Simulation summary

compound, symmetry, system, functional, result
La3Y2GaO9, "P3m1, No. 156", -, M11, calculated band gap 8.23 eV
Ag5As, "Cmmm, No. 65", -, r2SCAN, interband ε2 (0.5 eV) 56; interband ε2 (0.75 eV) 47; interband ε2 (1 eV) 32; interband ε2 (1.25 eV) 29; interband ε2 (1.5 eV) 24; interband ε2 (2 eV) 14
HfFeRuGa, "I-4m2, No. 119", -, r2SCAN, volume 14.7 Å³/atom
brannerite-type cadmium metavanadate, -, -, GW (G0W0 from r2SCAN), calculated least direct gap 3.91 eV; quasiparticle weight at valence top 0.73; quasiparticle weight at conduction bottom 0.72; calculated band gap with spin-orbit coupling 3.86 eV; calculated least direct gap with spin-orbit coupling 3.91 eV
SrRhZnSi2, "I-4m2, No. 119", -, r2SCAN, "electrons per atom (filled shells, Rh 4d) 8.6; band centre from the Fermi level (filled shells, Rh 4d) -2.63 eV; electrons per atom (filled shells, Zn 3d) 9.9; band centre from the Fermi level (filled shells, Zn 3d) -7.72 eV; electrons per atom (filled shells, Si 3p) 3.4; band centre from the Fermi level (filled shells, Si 3p) -3.12 eV"
scandium nickel borocarbide, "I4/mmm, No. 139", "(100) face, d_slab = 10.0 Å", r2SCAN+rVV10, density of states within about 0.2 eV of the Fermi level 0.475 states/eV per atom
monoclinic calcium pyroniobate, -, "(10-1) face, outermost layer O, subsurface O and Ca", r2SCAN, filled surface states above valence top 0.71 eV; tensile surface stress averaged over directions 0.2 N/m
CaTaSbO6, "P-31c, No. 163", evaluated at temperature T = 600 K, r2SCAN, cubic forces at classical thermal displacements percent of harmonic 20; four phonon percent of heat carrying phonons scattering 10; tunnelling percent of conductivity 14
rock-salt lead selenide, "Fm-3m, No. 225", "Se_i defect, at the chemical potential limit most favorable to the defect", r2SCAN+rVV10 with HSE06 band edges, formation energy with Fermi level in mid gap 1.72 eV
CeAgCl5, "C2/c, No. 15", -, r2SCAN+rVV10 shifted to the HSE06 gap, refractive index at long wavelengths 2.05; electronic permittivity 4.20; refractive index at 589 nm 2.39; birefringence at long wavelengths 0.192; birefringence at 589 nm 0.410; onset of direct absorption at 1 per μm 2.23 eV
TaNb5C3, "R3, No. 146", -, r2SCAN, lattice constant a 5.421 Å; lattice constant c 14.92 Å
HfVO4, P2/c, -, "r2SCAN+U, with HSE06's ε∞", static permittivity 23.2
Cu2GaBS4, "I-4, No. 82", evaluated at temperature T = 600 K, r2SCAN, frequency below which heat is carried in 100 nm grains (50%) 57 cm-1; frequency below which heat is carried in 100 nm grains (90%) 91 cm-1
MgCo2(PO4)2F2, "P-1, No. 2", -, HSE06, calculated band gap 2.42 eV
BaAgSn, "Imm2, No. 44", -, r2SCAN, states at Fermi level with spin-orbit coupling 0.21 per eV per atom
Y2RhZn2, "C2/c, No. 15", -, r2SCAN, bulk modulus 77 GPa